RbO$_{3}$Br (R3m), under biaxial strain of +1% in the (0001) plane, other dimensions fixed
functional: r²SCAN
minimum first-shell coordination distance d$_{min}$ of Rb: 3.074 angstrom
distance from Rb to its farthest first-shell neighbor: 3.171 angstrom